Calculated properties

anti-CdCl2-type cesium oxide
functional: PET-OMat-S (machine-learned potential)
cell volume V (hexagonal axes): 328.2 Å³
number of formula units Z: 3

monoclinic Al₂InSc₂N₅ (C2/m, #12)
functional: hybrid DFT (HSE06)
cell volume V: 207.4 Å³
number of formula units Z: 2
volume per atom: 10.37 Å³

tetragonal AgPt₆Zr (P4/mmm, #123)
functional: DFT (PBEsol)
cell volume V: 124.9 Å³
number of atoms in the cell: 8

tetragonal AlMg₂CuTe₄ (I4̄2m, #121)
functional: r2SCAN+rVV10
cell volume V: 481.6 Å³
number of atoms in the cell: 16

tetragonal Ga₄Co₂Ru (I4/mmm, #139)
functional: PET-OMat-S (machine-learned potential)
cell volume V: 198.0 Å³
number of formula units Z: 2

hexagonal AlMn₃Hf₂ (P6₃/mmc, #194)
functional: DFT (PBEsol)
cell volume V: 169.8 Å³
number of atoms in the cell: 12
volume per atom: 14.15 Å³

Sr2BiAsO6 (I4/m)
functional: DFT (PBE)
cell volume V (Z = 2): 281.8 Å³

monoclinic Al₃P₂As (C2/c, #15)
functional: BEEF-vdW
cell volume V: 408.2 Å³
number of atoms in the cell: 24

AgIn2F7 (R-3m)
functional: DFT (r2SCAN)
cell volume V (hexagonal axes, 30 atoms): 398.7 Å³

monoclinic La₅BaTe₆ (C2/m, #12)
functional: r2SCAN+rVV10
cell volume V: 838.1 Å³
number of formula units Z: 2

orthorhombic AuLaAs₂ (Pnma, #62)
functional: DFT (r2SCAN)
cell volume V: 365.4 Å³
number of formula units Z: 4

tetragonal PtLaMgGe₂ (I4̄m2, #119)
functional: DFT (r2SCAN)
cell volume V: 200.5 Å³
number of formula units Z: 2

tetragonal V₂Sb (I4/mmm, #139)
functional: DFT (r2SCAN)
cell volume V (12 atoms): 218.6 Å³

monoclinic LaSiTe₃ (P2₁/c, #14)
functional: r2SCAN+rVV10
cell volume V: 642.0 Å³
number of atoms in the cell: 20
volume per atom: 32.10 Å³

monoclinic SnGe₅C₆ (Cm, #8)
functional: PET-OMAD-S (machine-learned potential)
cell volume V (24 atoms): 301.0 Å³
volume per atom: 12.54 Å³

hexagonal PdPtLa₂P₂ (P6̄m2, #187)
functional: optB86b-vdW
cell volume V (Z = 1): 125.5 Å³

HfAgSn2 (C2)
functional: DFT (r2SCAN)
cell volume V: 3390 Å³
number of formula units Z: 40
volume per atom: 21.19 Å³

Ti6GaGe (P-6m2)
functional: DFT (r2SCAN)
cell volume V (8 atoms): 128.2 Å³
volume per atom: 16.03 Å³

tetragonal CrCu₂O₅ (I4₁/a, #88)
functional: hybrid DFT (HSE06)
cell volume V: 372.8 Å³
number of atoms in the cell: 32

AgInZrTe4 (P1)
functional: r2SCAN+rVV10
cell volume V: 886.2 Å³
number of formula units Z: 4

tetragonal TaHfGe (I4/mmm, #139)
functional: DFT (r2SCAN)
cell volume V (12 atoms): 218.6 Å³

orthorhombic In₂GeSe₅ (C222₁, #20)
functional: r2SCAN+rVV10
cell volume V (160 atoms): 4523 Å³

cubic Ca₃SrO₄ (Pm3̄m, #221)
functional: r2SCAN0
cell volume V: 116.5 Å³
number of formula units Z: 1

orthorhombic MoCr₃W₂ (Amm2, #38)
functional: r2SCAN+rVV10
cell volume V: 163.1 Å³
number of atoms in the cell: 12

tetragonal PbSc₂La₂Si (I4mm, #107)
functional: PET-OMAD-S (machine-learned potential)
cell volume V (Z = 2): 319.1 Å³
volume per atom: 26.59 Å³

cubic BiRh₄Nb₄Sb₃ (P4̄3m, #215)
functional: PET-OMat-S (machine-learned potential)
cell volume V (Z = 1): 245.4 Å³

Al3W3Mo2 (Cmm2)
functional: EAM (force field)
remark: doubtful: it relaxed to a cell whose proportions differ from the given one's by over 8%
cell volume V: 266.1 Å³
number of formula units Z: 2
volume per atom: 16.63 Å³

orthorhombic ordered Cs₀.₂Rb₀.₈I (Immm, #71)
functional: DFT (PBEsol)
cell volume V: 999.9 Å³
number of atoms in the cell: 20

tetragonal MgBaAsCl (P4/nmm, #129)
functional: DFT (r2SCAN)
cell volume V: 221.5 Å³
number of atoms in the cell: 8

cubic ErMg₃ (Fm3̄m, #225)
functional: hybrid DFT (HSE06)
remark: doubtful
cell volume V: 387.7 Å³
number of atoms in the cell: 16

orthorhombic ordered GaSbP₁.₂₅As₀.₇₅ (Pmm2, #25)
functional: DFT (r2SCAN)
cell volume V: 357.6 Å³
number of atoms in the cell: 16

orthorhombic NiPd₄ (Fmmm, #69)
functional: EAM (force field)
cell volume V (20 atoms): 282.4 Å³